[r²SCAN+U] Tl2CuCoF6 [I4/mmm, No. 139]: Co-site Vzz = 8.66 ×10²¹ V/m², EFG asymmetry (Co) = 0.46, magnitude of e²qQ/h at the Co site = 87.9 MHz, position of the highest-frequency peak in the cobalt NQR spectrum = 18.4 MHz
[r2SCAN] SrIr6In12 [R-3m, No. 166]: Sr-site Vzz = -2.17 ×10²¹ V/m², EFG asymmetry (Sr) = 0.00, magnitude of e²qQ/h at the Sr site = 16.0 MHz, position of the highest-frequency peak in the strontium NQR spectrum = 2.66 MHz
[r2SCAN] AgVAsO6 [C2/c]: Ag-site Vzz = -9.51 ×10²¹ V/m², EFG asymmetry (Ag) = 0.20, V-site Vzz = -6.26 ×10²¹ V/m², EFG asymmetry (V) = 0.75, magnitude of e²qQ/h at the V site = 7.87 MHz, position of the highest-frequency peak in the vanadium NQR spectrum = 1.58 MHz
[r²SCAN+U] Ni2MnRhO6 [R3, No. 146]: Mn-site Vzz = 0.09 ×10²¹ V/m², EFG asymmetry (Mn) = 0.00, magnitude of e²qQ/h at the Mn site = 0.720 MHz, position of the highest-frequency peak in the manganese NQR spectrum = 0.216 MHz, Rh-site Vzz = -0.55 ×10²¹ V/m², EFG asymmetry (Rh) = 0.00
[r2SCAN] CaAg3Al5 [Cmcm, No. 63]: Ca-site Vzz = 1.42 ×10²¹ V/m², EFG asymmetry (Ca) = 0.52, magnitude of e²qQ/h at the Ca site = 1.40 MHz, position of the highest-frequency peak in the calcium NQR spectrum = 0.291 MHz
[r2SCAN] MnPd3Au2 [Cmmm, No. 65]: Mn-site Vzz = -0.68 ×10²¹ V/m², EFG asymmetry (Mn) = 0.41, magnitude of e²qQ/h at the Mn site = 5.42 MHz, position of the highest-frequency peak in the manganese NQR spectrum = 1.58 MHz
[r2SCAN] CaUSbO2 [I4mm]: Ca-site Vzz = 0.32 ×10²¹ V/m², EFG asymmetry (Ca) = 0.24, magnitude of e²qQ/h at the Ca site = 0.319 MHz, position of the highest-frequency peak in the calcium NQR spectrum = 0.068 MHz, Sb-site Vzz = -30.8 ×10²¹ V/m², EFG asymmetry (Sb) = 0.02
[r2SCAN] Y3AlTiS7 [P63]: Y-site Vzz = -6.18 ×10²¹ V/m², EFG asymmetry (Y) = 0.19, Al-site Vzz = -0.16 ×10²¹ V/m², EFG asymmetry (Al) = 0.34, magnitude of e²qQ/h at the Al site = 0.567 MHz, position of the highest-frequency peak in the aluminum NQR spectrum = 0.166 MHz
[r²SCAN+rVV10] Rb2Th(SH)2S2 [C2/m, No. 12]: Rb-site Vzz = 2.03 ×10²¹ V/m², EFG asymmetry (Rb) = 0.96, magnitude of e²qQ/h at the Rb site = 6.55 MHz, position of the highest-frequency peak in the rubidium NQR spectrum = 3.74 MHz, Th-site Vzz = -23.1 ×10²¹ V/m², EFG asymmetry (Th) = 0.35
[r²SCAN+U+rVV10] Mn3VI8 [R-3m, No. 166]: Mn-site Vzz = 0.145 ×10²¹ V/m², EFG asymmetry (Mn) = 0.61, magnitude of e²qQ/h at the Mn site = 1.16 MHz, position of the highest-frequency peak in the manganese NQR spectrum = 0.327 MHz, V-site Vzz = 0.138 ×10²¹ V/m², EFG asymmetry (V) = 0.00
[r²SCAN+rVV10] C16H22N8O [C2]: O-site Vzz = -11.3 ×10²¹ V/m², EFG asymmetry (O) = 0.81, magnitude of e²qQ/h at the O site = 6.98 MHz, position of the highest-frequency peak in the oxygen NQR spectrum = 1.90 MHz
[r2SCAN] Zr5CN4 [R-3m, No. 166]: C-site Vzz = 0.29 ×10²¹ V/m², EFG asymmetry (C) = 0.00
[r2SCAN] RhPTe [Pca2_1, No. 29]: Rh-site Vzz = -4.17 ×10²¹ V/m², EFG asymmetry (Rh) = 0.30, P-site Vzz = 8.12 ×10²¹ V/m², EFG asymmetry (P) = 0.13, Te-site Vzz = 21.5 ×10²¹ V/m², EFG asymmetry (Te) = 0.11
[r2SCAN] Y4PdZn [F-43m, No. 216]: Pd-site Vzz = 13.8 ×10²¹ V/m², EFG asymmetry (Pd) = 0.00, magnitude of e²qQ/h at the Pd site = 220 MHz, position of the highest-frequency peak in the palladium NQR spectrum = 65.9 MHz, Zn-site Vzz = 2.28 ×10²¹ V/m², EFG asymmetry (Zn) = 0.00
[r2SCAN] Nb6FeIr [Pm-3, No. 200]: Nb-site Vzz = 11.4 ×10²¹ V/m², EFG asymmetry (Nb) = 0.24, magnitude of e²qQ/h at the Nb site = 88.6 MHz, position of the highest-frequency peak in the niobium NQR spectrum = 14.7 MHz, Fe-site Vzz = 0.00 ×10²¹ V/m², Ir-site Vzz = 0.00 ×10²¹ V/m²
[r2SCAN] Ta5Mo2 [P-1, No. 2]: Mo-site Vzz = -1.72 ×10²¹ V/m², EFG asymmetry (Mo) = 0.36, magnitude of e²qQ/h at the Mo site = 0.914 MHz, position of the highest-frequency peak in the molybdenum NQR spectrum = 0.267 MHz
[r2SCAN] PdAgAu6 [Amm2]: Pd-site Vzz = 0.53 ×10²¹ V/m², EFG asymmetry (Pd) = 0.06, magnitude of e²qQ/h at the Pd site = 8.45 MHz, position of the highest-frequency peak in the palladium NQR spectrum = 2.53 MHz
[r2SCAN] Ni2Cu3Au2 [C2/m, No. 12]: Ni-site Vzz = -3.37 ×10²¹ V/m², EFG asymmetry (Ni) = 0.02, magnitude of e²qQ/h at the Ni site = 13.2 MHz, position of the highest-frequency peak in the nickel NQR spectrum = 6.59 MHz
[r2SCAN] CaRhIn4 [Cmcm, No. 63]: Ca-site Vzz = 2.17 ×10²¹ V/m², EFG asymmetry (Ca) = 0.07, magnitude of e²qQ/h at the Ca site = 2.14 MHz, position of the highest-frequency peak in the calcium NQR spectrum = 0.458 MHz, Rh-site Vzz = 2.63 ×10²¹ V/m², EFG asymmetry (Rh) = 0.72
[r²SCAN+rVV10] CuMnTe4 [P2_1/c, No. 14]: Cu-site Vzz = 0.49 ×10²¹ V/m², EFG asymmetry (Cu) = 0.77, magnitude of e²qQ/h at the Cu site = 2.59 MHz, position of the highest-frequency peak in the copper NQR spectrum = 1.42 MHz, Mn-site Vzz = 0.89 ×10²¹ V/m², EFG asymmetry (Mn) = 0.91
[r2SCAN] Y4Ru2Zn [R-3m]: Ru-site Vzz = 0.22 ×10²¹ V/m², EFG asymmetry (Ru) = 0.00, magnitude of e²qQ/h at the Ru site = 2.43 MHz, position of the highest-frequency peak in the ruthenium NQR spectrum = 0.728 MHz, Zn-site Vzz = -0.42 ×10²¹ V/m², EFG asymmetry (Zn) = 0.00
[r2SCAN] NaPd(SO4)2 [C2/m, No. 12]: Na-site Vzz = 0.85 ×10²¹ V/m², EFG asymmetry (Na) = 0.94, magnitude of e²qQ/h at the Na site = 2.13 MHz, position of the highest-frequency peak in the sodium NQR spectrum = 1.21 MHz, S-site Vzz = -3.34 ×10²¹ V/m², EFG asymmetry (S) = 0.44
[r2SCAN] CrRh5Cu2 [I4/mmm]: Cr-site Vzz = -1.69 ×10²¹ V/m², EFG asymmetry (Cr) = 0.00, magnitude of e²qQ/h at the Cr site = 6.14 MHz, position of the highest-frequency peak in the chromium NQR spectrum = 3.07 MHz, Cu-site Vzz = 0.12 ×10²¹ V/m², EFG asymmetry (Cu) = 0.00
[r²SCAN+U] Ba2PuAmO6 [Immm, No. 71]: Ba-site Vzz = 0.41 ×10²¹ V/m², EFG asymmetry (Ba) = 0.29, magnitude of e²qQ/h at the Ba site = 2.37 MHz, position of the highest-frequency peak in the barium NQR spectrum = 1.20 MHz